Zr4Co2In5 (P2/m)
functional: PBE
unit cell volume: 227.5 Å³
number of formula units Z: 1

CdHgSe2 (P-4m2)
functional: PBEsol
volume of the conventional unit cell (4 atoms): 114.6 Å³

SrLaPd2P2 (P-3m1, No. 164)
functional: PET-MAD-S 1.6 (machine-learned potential)
cell volume V: 129.3 Å³
number of formula units Z: 1
volume per atom: 21.55 Å³

Ti4C2GeSn (P-6m2, No. 187)
functional: PBEsol
unit cell volume: 110.2 Å³
number of formula units Z: 1
volume per atom: 13.77 Å³

Ga2InNAs2 (Cm)
functional: SOGGA11
unit cell volume: 238.5 Å³
number of atoms in the cell: 12

MnAsO4·H2O (C2/c, No. 15)
functional: r2SCAN+U
conventional cell volume (36 atoms): 384.5 Å³

AlSiP (Cm, No. 8)
functional: BEEF-vdW
volume of the unit cell (12 atoms): 249.4 Å³

Pa2CCl2 (R-3m, No. 166)
functional: r2SCAN+rVV10
volume of the unit cell (hexagonal axes, Z = 3): 321.1 Å³

WMn (Cmmm, No. 65)
functional: PBE
unit cell volume: 55.62 Å³
number of formula units Z: 2

Ca6Se3S2 (C2/m, No. 12)
functional: LDA
unit-cell volume (Z = 2): 557.3 Å³

NiAg3 (Pm-3m, No. 221)
functional: HSE12s
cell volume: 63.50 Å³
number of formula units Z: 1
volume per atom: 15.87 Å³

SnCd4Se4Te (R3m, No. 160)
functional: optPBE-vdW
volume of the unit cell (hexagonal axes, 30 atoms): 774.8 Å³

Mg2Pt4Zn2B (I4/mmm, No. 139)
functional: r2SCAN
unit cell volume (Z = 2): 261.0 Å³

AgHfS2 (R3m, No. 160)
functional: SevenNet-l3i5 (machine-learned potential)
unit-cell volume (hexagonal axes, 12 atoms): 234.2 Å³
volume per atom: 19.52 Å³

Mn5Si (R32, No. 155)
functional: SevenNet-0 (machine-learned potential)
volume of the conventional unit cell (hexagonal axes, Z = 3): 199.0 Å³

α-GeSe (Pnma)
functional: vdW-DF-cx
volume of the unit cell (Z = 4): 179.5 Å³
volume per atom: 22.44 Å³

ScAg2Ga2 (I4/mmm, No. 139)
functional: HSE12s
volume of the conventional unit cell (Z = 2): 188.3 Å³

rock-salt SnTe (Fm-3m, No. 225)
functional: r2SCAN+rVV10
conventional cell volume: 253.4 Å³
number of atoms in the cell: 8

SrRh2P2 (I4/mmm)
functional: r2SCAN
conventional cell volume: 184.5 Å³
number of atoms in the cell: 10

Zn8Ta7O24(HCO3) (Pm, No. 6)
functional: r2SCANh
cell volume: 580.8 Å³
number of formula units Z: 1

cubic perovskite BaZrO3
functional: rigid-ion Morse (force field)
unit cell volume: 73.89 Å³
number of formula units Z: 1

DyHCl2 (P21/m)
functional: r2SCAN+rVV10
cell volume: 161.4 Å³
number of formula units Z: 2
volume per atom: 20.18 Å³

HfRh3 (Pm-3m)
functional: vdW-DF-cx
volume of the unit cell (4 atoms): 59.24 Å³

MgInAlO4 (R3m, No. 160)
functional: MACE-MPA-0 (machine-learned potential)
unit cell volume (hexagonal axes, Z = 3): 242.3 Å³

Ni4ZnAl3 (P4/mmm, No. 123)
functional: PET-OMat-S (machine-learned potential)
volume of the conventional unit cell (8 atoms): 96.13 Å³
volume per atom: 12.02 Å³

TaNi6Ga (P-6m2)
functional: r2SCAN
unit cell volume: 92.28 Å³
number of atoms in the cell: 8

Ag2PdSn (Pm)
functional: PBE
conventional cell volume: 146.3 Å³
number of atoms in the cell: 8
volume per atom: 18.29 Å³

CaLaRu2Sn2 (P4mm, No. 99)
functional: PBEsol
unit cell volume: 142.5 Å³
number of formula units Z: 1

Ga2O (P2_1/c, No. 14)
functional: r2SCAN
unit cell volume (72 atoms): 1148 Å³
volume per atom: 15.95 Å³

Co4Ir5 (Immm)
functional: r2SCAN
cell volume V (18 atoms): 231.7 Å³
volume per atom: 12.87 Å³

hexagonal close-packed Na
functional: PBEsol
remark: doubtful
cell volume V (2 atoms): 70.84 Å³

NiPtPdCu (F-43m)
functional: PBEsol
unit cell volume (16 atoms): 206.7 Å³